First-principles data

Calculations on Zr3Ti2Sn3 in P63/mcm with PBEsol yield a net spin moment of 0.00 μ_B/atom.